DFT results

Crystal; Symmetry; Functional; Remark; Result; measured
Ba2S3; I41md, no. 109; r2SCAN+U; -; high-frequency dielectric constant 4.90; -
Ca4(CN2)N2; Pnma, no. 62; hybrid DFT (HSE06); -; "high-frequency dielectric constant 4.30; RI 2.07; linear birefringence 0.090; below-gap reflectance 0.122; electronic part of the polarisability (αel) 17.6 Å³ per formula unit"; -
Sr2CdUO6; P21/c, no. 14; hybrid DFT (HSE06); -; "high-frequency dielectric constant 3.90; RI 1.98; linear birefringence 0.021; below-gap reflectance 0.108; electronic part of the polarisability (αel) 17.6 Å³ per formula unit"; -
Ca3Ga3TaSi2O14; P321; HSEsol; -; high-frequency dielectric constant 3.17; -
AuAsOS; P21, no. 4; DFT (r2SCAN); -; "high-frequency dielectric constant 5.21; ionic dielectric constant ε_ion 1.78; RI 2.28; linear birefringence 0.250; below-gap reflectance 0.153; electronic part of the polarisability (αel) 12.8 Å³ per formula unit"; -
LiGeBO4; I-4; hybrid DFT (HSE06); -; "high-frequency dielectric constant 2.79; RI 1.67; linear birefringence 0.006; below-gap reflectance 0.063; electronic part of the polarisability (αel) 6.24 Å³ per formula unit"; refractive index = 1.6914 (at 589 nm, greatest principal value)
ZrTe3O8; Ia-3; DFT (r2SCAN); has imaginary modes; "high-frequency dielectric constant 4.35; RI 2.09; linear birefringence 0.000; below-gap reflectance 0.124; electronic part of the polarisability (αel) 23.3 Å³ per formula unit; highest polar longitudinal optical phonon frequency 816 cm-1"; -
Sr3BCNCl2; Pnma, no. 62; hybrid DFT (HSE06); -; "high-frequency dielectric constant 3.77; RI 1.94; linear birefringence 0.190; below-gap reflectance 0.102; electronic part of the polarisability (αel) 19.9 Å³ per formula unit"; -